First-principles data

We ran PET-OMAD-S (machine-learned potential) on CsNa2Cl3 (P-3m1) and found that its volume of the conventional unit cell is 163.7 Å³, its number of formula units Z is 1 and its volume per atom is 27.29 Å³. We ran r²SCAN+SOC on Cs2Pb2BrCl5 (Cm) and found that its volume of the conventional unit cell is 699.8 Å³, its number of atoms in the cell is 20 and its volume per atom is 34.99 Å³. When ZnSnF6 (Pm) is calculated with r²SCAN+rVV10, the unit cell volume is 99.67 Å³ and the number of atoms in the cell is 8. When HfFePtSi2 (I-4m2) is calculated with DFT-LDA, the cell volume (Z = 2) is 140.8 Å³. When In₂AlP₂Sb (P3m1, No. 156) is calculated with PET-OMAD-S (machine-learned potential), the unit cell volume (6 atoms) is 157.8 Å³. When β-molybdenum digermanide (I4/mmm, No. 139) is calculated with DFT (r2SCAN), the unit-cell volume is 90.24 Å³ and the number of formula units Z is 2. We ran r²SCAN+rVV10 on lithium tetraiodogallate (LiGaI₄) (P2₁/c, No. 14) and found that its unit cell volume is 861.6 Å³ and its number of formula units Z is 4. When VCrC₂ (P6₃/mmc, No. 194) is calculated with DFT (r2SCAN), the unit cell volume (8 atoms) is 69.68 Å³.